Calculated properties

PtLaSr2O6 in P21/c, #14 by r2SCAN => local magnetic moment on Pt 0.35 μ_B
CrPO4F in P-1, #2 by r²SCAN+U => local magnetic moment on F 0.04 μ_B
La5GeSi2 in I4/mcm, #140 by r2SCAN => local magnetic moment on Ge -0.05 μ_B
TiInSe2 in P-6m2, #187 by r2SCAN => local magnetic moment on Ti 0.44 μ_B, local magnetic moment on Se -0.03 μ_B